Within r²SCAN, cubic TaSc3N4 in No. 221 is found to have a magnetic moment of 0.00 μB/atom.

Within r²SCAN, CoRuGa2 in P4/mmm is found to have a magnetic moment of 0.00 μB/atom.

Within r²SCAN, monoclinic V2TiO6 in No. 11 is found to have a magnetic moment of 0.22 μB/atom.

Ta4C2N in P63/mmc was studied in r2SCAN+rVV10, where its magnetic moment equals 0.00 μB/atom.

CaV4O10 in Pmm2 was studied in r2SCAN+U, where its magnetic moment equals 0.00 μB/atom.

Within r²SCAN, tetragonal SnSc8 in No. 139 is found to have a magnetic moment of 0.00 μB/atom.

Within r²SCAN, 1T-TiSe2 in P-3m1 is found to have a magnetic moment of 0.00 μB/atom.

Ca3BC17 in Amm2 was studied in r²SCAN, where its magnetic moment equals 0.00 μB/atom.